Simulation summary

Q: What does r2SCAN with spin–orbit coupling give for cubic CrMnFe₂ (F4̄3m)?
A: The spin part of the magnetisation is 1.17 T.